{"formula": "Ca1 Co4 O8", "sg": "No. 12", "xc": "r2SCAN+U", "convex hull distance ΔE_hull [meV atom⁻¹]": 79, "mass density [g cm⁻³]": 5.63}